First-principles data

vdW-DF3-opt2 gives EuPO₄ (P2₁/c, No. 14) a volume of the conventional unit cell (Z = 4) of 287.5 Å³.
r2SCAN+D3(BJ) predicts that RbNaLi₂S₂ (P4mm, No. 99) has a volume of the conventional unit cell of 127.5 Å³ and a number of formula units Z of 1.
r2SCAN+rVV10 predicts that Zn₄SiTe₆ (C222, No. 21) has a volume of the conventional unit cell of 1923 Å³ and a number of formula units Z of 6.
r²SCAN gives Na₃U₃TaN₈ (R-3m, No. 166) a volume of the conventional unit cell (hexagonal axes, 45 atoms) of 678.6 Å³ and a volume per atom of 15.08 Å³.
r²SCAN gives BaCu₃Ga₂ (Cmcm, No. 63) a volume of the conventional unit cell (24 atoms) of 441.4 Å³ and a volume per atom of 18.39 Å³.
LDA predicts that Hg₄SSe₃ (Cm, No. 8) has a volume of the conventional unit cell of 436.3 Å³ and a number of formula units Z of 2.
r²SCAN predicts that Cd₃HgTe₄ (P3m1, No. 156) has a volume of the conventional unit cell of 283.0 Å³ and a number of formula units Z of 1.
r²SCAN gives Ag₄SiCS₆ (Pm, No. 6) a volume of the conventional unit cell of 244.3 Å³, a number of formula units Z of 1 and a volume per atom of 20.36 Å³.